Calculated properties

r2SCAN gives WMnCo (space group Imma) a states at the Fermi level per eV per atom of its element (W 5d) of 0.61, a states at the Fermi level per eV per atom of its element (Mn 3d) of 0.31 and a states at the Fermi level per eV per atom of its element (Co 3d) of 0.60.
r2SCAN gives TiVC (space group P3m1) a states at the Fermi level per eV per atom of its element (Ti 3d) of 0.79, a states at the Fermi level per eV per atom of its element (V 3d) of 0.86 and a states at the Fermi level per eV per atom of its element (C 2p) of 0.067.